{"compound": "trigonal titanium(IV) sulfide (TiS₂)", "space_group": "P3̄m1", "method": "r²SCAN+rVV10", "volume of the conventional unit cell (Z = 1) [Å³]": 57.81}